Mo2WSe2Te4 (#156), +2% biaxial strain in the (0001) plane, other dimensions held | optB88-vdW | strain energy 10.12 meV/atom | mean in-plane stress (negative in compression) 3.024 GPa
ThSe2Cl2 (#12), -1.5% biaxial strain in the (001) plane | r2SCAN+D3(BJ) | strain energy 2.890 meV/atom | mean in-plane stress (negative in compression) -1.054 GPa
In2Ba3O6 (#139), +1.5% shear strain between [110] and [001] | r2SCAN | strain energy 0.500 meV/atom | shear stress τ 0.614 GPa
Si4C3Ge (#215), +3% biaxial strain in the (001) plane, other dimensions held | MS-PBEl | strain energy 25.40 meV/atom | mean in-plane stress (negative in compression) 10.28 GPa
BiCuOTe (#129), +1.5% uniaxial strain along [100] | r2SCAN | strain energy 1.441 meV/atom | σ (uniaxial, tension positive) 1.518 GPa
lithium hydride (LiH) (#160), -4.5% biaxial strain in the (0001) plane, other dimensions held | r2SCAN | strain energy 12.81 meV/atom | mean in-plane stress (negative in compression) -6.082 GPa
ZnBeTe2 (#115), +0.75% uniaxial strain along [001] | PBEsol | strain energy 0.201 meV/atom | σ (uniaxial, tension positive) 0.436 GPa
Sr2Ta2O7 (Cmc21), +3% biaxial strain in the (001) plane, other dimensions held | PBEsol | strain energy 24.64 meV/atom | mean in-plane stress (negative in compression) 9.287 GPa
As4Se3Te3 (Cm), -3% biaxial strain in the (100) plane | r2SCAN+D3(BJ) | strain energy 16.57 meV/atom | mean in-plane stress (negative in compression) -3.637 GPa
Al4NAs3 (#38), +0.5% biaxial strain in the (001) plane | SevenNet-l3i5 (machine-learned potential) | strain energy 0.220 meV/atom | mean in-plane stress (negative in compression) 0.356 GPa
2H-tungsten disulfide, +2% uniaxial strain along [11-20] | optB88-vdW | strain energy 4.808 meV/atom | σ (uniaxial, tension positive) 4.079 GPa
Sn2HfO6 (#162), +1.2% uniaxial strain along [0001] | r2SCAN | strain energy 0.889 meV/atom | σ (uniaxial, tension positive) 1.979 GPa
Sn2HfSe6 (#148), +2% biaxial strain in the (0001) plane, other dimensions held | r2SCAN+D3(BJ) | strain energy 8.245 meV/atom | mean in-plane stress (negative in compression) 2.455 GPa
wurtzite CdSe (P63mc), +2.25% shear strain between [1-100] and [0001] | mBEEF | strain energy 0.692 meV/atom | shear stress τ 0.334 GPa
barium hexafluorostannate (BaSnF6) (#225), +0.8% biaxial strain in the (111) plane | PET-MAD-S 1.6+D3(BJ) (machine-learned potential) | strain energy 0.194 meV/atom | mean in-plane stress (negative in compression) 0.143 GPa
Ca4AsSbO (#107), +1.6% biaxial strain in the (100) plane, other dimensions held | MACE-MPA-0 (machine-learned potential) | strain energy 4.251 meV/atom | mean in-plane stress (negative in compression) 1.672 GPa
GaIn2Y2N5 (#166), -2.25% biaxial strain in the (10-10) plane | CHGNet 0.3.0 (machine-learned potential) | strain energy 5.358 meV/atom | mean in-plane stress (negative in compression) -3.426 GPa
tetragonal SRO (#140), -1.2% biaxial strain in the (100) plane | PET-OMat-S (machine-learned potential) | strain energy 2.866 meV/atom | mean in-plane stress (negative in compression) -3.111 GPa
Pt3CuAu2La2 (#8), +2.4% biaxial strain in the (001) plane, other dimensions held | PET-OMat-S (machine-learned potential) | strain energy 15.67 meV/atom | mean in-plane stress (negative in compression) 4.710 GPa
Ga2MgSiN4 (#121), -3% biaxial strain in the (001) plane | PET-MAD-S 1.6 (machine-learned potential) | strain energy 16.05 meV/atom | mean in-plane stress (negative in compression) -8.143 GPa
LiO (C2/m), -1.2% uniaxial strain along [010] | r2SCAN | strain energy 0.602 meV/atom | σ (uniaxial, tension positive) -1.150 GPa
C13H12N2O2 (#2), +2.4% biaxial strain in the (001) plane | rVV10 | strain energy 0.399 meV/atom | mean in-plane stress (negative in compression) 0.315 GPa
Cd4MgS5 (#160), -3.6% biaxial strain in the (11-20) plane | r2SCAN | strain energy 17.29 meV/atom | mean in-plane stress (negative in compression) -3.017 GPa
Zr5Te4 (#87), +1% uniaxial strain along [100] | CHGNet 0.3.0 (machine-learned potential) | strain energy 0.227 meV/atom | σ (uniaxial, tension positive) 0.272 GPa
Rh2Co (C2/m), +1.5% uniaxial strain along [010] | MACE-MPA-0 (machine-learned potential) | strain energy 3.111 meV/atom | σ (uniaxial, tension positive) 4.887 GPa
AlFe4Co8Si3 (#221), +3% biaxial strain in the (001) plane, other dimensions held | PET-OMat-S (machine-learned potential) | strain energy 25.47 meV/atom | mean in-plane stress (negative in compression) 11.79 GPa
La2Au4Zn2AlGa (C222), +3.6% shear strain between [100] and [010] | HSE06 | strain energy 2.721 meV/atom | shear stress τ 1.117 GPa
SiSn (#187), +0.8% biaxial strain in the (0001) plane | MACE-MPA-0 (machine-learned potential) | strain energy 1.224 meV/atom | mean in-plane stress (negative in compression) 0.871 GPa
In2Se5S (#1), -1% uniaxial strain along [001] | r2SCAN+D3(BJ) | strain energy 0.251 meV/atom | σ (uniaxial, tension positive) -0.289 GPa
Ti2HfTe6 (#162), +2.4% biaxial strain in the (0001) plane, other dimensions held | r2SCAN+D3(BJ) | strain energy 10.12 meV/atom | mean in-plane stress (negative in compression) 2.383 GPa
HgAg2SiSe3Te (#8), +1.5% biaxial strain in the (010) plane | PET-OMat-S (machine-learned potential) | strain energy 2.701 meV/atom | mean in-plane stress (negative in compression) 0.997 GPa
LaPtAs (I41md), +3% biaxial strain in the (110) plane, other dimensions held | SevenNet-0 (machine-learned potential) | strain energy 28.19 meV/atom | mean in-plane stress (negative in compression) 6.041 GPa